Computed values

monoclinic Au3InBi (space group P2/m, monoclinic) by DFT (PBEsol) => conventional cell volume (Z = 2) 223.1 Å³, volume per atom 22.31 Å³
cubic LaAlO3 (space group Pm-3m) by DFT (PBE) => unit-cell volume 55.30 Å³, number of atoms in the cell 5
monoclinic Ca2GaGeAs (space group P2_1/m, monoclinic) by PET-OMAD-S (machine-learned potential) => cell volume V (Z = 2) 251.5 Å³, volume per atom 25.15 Å³
orthorhombic Eu2Pb (space group Pnma, orthorhombic) by r2SCAN meta-GGA => unit cell volume (12 atoms) 409.6 Å³
rhombohedral Li2TmScO4 (space group R-3m, rhombohedral) by r2SCAN meta-GGA => unit cell volume (hexagonal axes, Z = 3) 261.4 Å³
tetragonal V12MoWMn2 (space group I4/mmm, tetragonal) by r2SCAN meta-GGA => conventional cell volume (32 atoms) 419.3 Å³
BaAl2AgGe (space group I4mm) by r2SCAN meta-GGA => volume of the unit cell 228.1 Å³, number of atoms in the cell 10, volume per atom 22.81 Å³
orthorhombic WNb2Mo3 (space group Amm2, orthorhombic) by HSE06 hybrid DFT => unit cell volume (12 atoms) 193.9 Å³
tetragonal Sn2TiN2O (space group I4/mmm, tetragonal) by DFT (PBEsol) => cell volume V 159.1 Å³, number of atoms in the cell 12, volume per atom 13.26 Å³
monoclinic NiP2 (space group C2/c, monoclinic) by r2SCAN meta-GGA => cell volume 175.6 Å³, number of atoms in the cell 12, volume per atom 14.64 Å³
cubic PtSnSb (space group P2_13, cubic) by r2SCAN meta-GGA => unit cell volume 278.5 Å³, number of atoms in the cell 12, volume per atom 23.21 Å³
orthorhombic AcTc4Ga2 (space group Cmmm, orthorhombic) by r2SCAN meta-GGA => volume of the unit cell 263.8 Å³, number of atoms in the cell 14, volume per atom 18.84 Å³
monoclinic La4Al3Ga (space group C2/m, monoclinic) by r2SCAN meta-GGA => unit-cell volume 420.1 Å³, number of formula units Z 2
CdSnPAs (space group R3m) by r2SCAN meta-GGA => volume of the unit cell (hexagonal axes, Z = 3) 325.9 Å³, volume per atom 27.16 Å³
cubic Pb4TeSe3 (space group Pm-3m, cubic) by optB86b-vdW => volume of the conventional unit cell (8 atoms) 244.4 Å³
rhombohedral Ce2Rh (space group R-3m, rhombohedral) by r2SCAN meta-GGA => unit cell volume (hexagonal axes) 212.2 Å³, number of atoms in the cell 9